Calculations on Mo (Fm-3m) with PBE yield a volume of the unit cell (4 atoms) of 64.28 Å³.

With MACE-MPA-0 (machine-learned potential), we obtain for GeHfSiO6 (P2) a volume of the unit cell of 164.3 Å³, a number of formula units Z of 1 and a volume per atom of 18.25 Å³.

Calculations on In5AlP4Sb2 (P3m1) with r2SCAN+D3(BJ)-ATM+SOC yield a volume of the unit cell of 328.9 Å³ and a number of formula units Z of 1.

Calculations on Ag2GeS3 (Cm) with r2SCAN yield a volume of the unit cell (Z = 2) of 266.3 Å³.

Calculations on Mg5CdS6 (C2/m) with r2SCAN yield a volume of the unit cell (24 atoms) of 434.9 Å³.

With PBE, we obtain for MoSCl3 (C2/c) a volume of the unit cell (40 atoms) of 1145 Å³.

Calculations on Cu3Zn2Al (Cmmm) with r2SCAN yield a volume of the unit cell of 150.8 Å³ and a number of atoms in the cell of 12.

With r2SCAN, we obtain for Ni5Sb2 (C2/m) a volume of the unit cell of 372.1 Å³ and a number of formula units Z of 4.

With GFN1-xTB (tight binding), we obtain for SiSn (R3m) a volume of the unit cell (hexagonal axes) of 819.9 Å³ and a number of formula units Z of 15.

With PBEsol, we obtain for ScPdCu4 (F-43m) a volume of the unit cell of 316.4 Å³ and a number of formula units Z of 4.

With PBEsol, we obtain for GaBAs2 (P-4m2) a volume of the unit cell of 71.33 Å³ and a number of formula units Z of 1.

Calculations on CoPt6Cu5 (Immm) with PET-OMat-S (machine-learned potential) yield a volume of the unit cell of 330.6 Å³, a number of atoms in the cell of 24 and a volume per atom of 13.77 Å³.